- monoclinic CoRh₃Pt₂ in C2/m, monoclinic: r2SCAN ΔE_hull 59 meV atom⁻¹, energy of cohesion 5.42 eV per atom, density of states at the Fermi level 1.17 per eV per atom, band value of the electronic specific heat coefficient 16.56 mJ/(mol K²), theoretical density 14.99 g/cm³, formation energy E_f calculated with spin–orbit coupling (SOC) -0.015 eV per atom